Calculated properties

Within r2SCAN+D3(BJ), RuO4 [C2/c, #15] (1.5 GPa) is found to have a median optical transition energy of 4.570 eV.
Within HSE06, Si4As3NO2 [P1] is found to have a median optical transition energy of 5.901 eV.
Within TM, Ga2AlB2N5 [Imm2, #44] (strained +5.4% in shear between [010] and [001]) is found to have a median optical transition energy of 8.909 eV.
Within rev-vdW-DF2, ordered HgSe0.75S0.25 [Cm, #8] is found to have a median optical transition energy of 3.452 eV, an energy relative to the ordered Pm structure of 0.312 meV per atom and a hole eff. mass (directional harmonic avg.) of 0.622 m_e.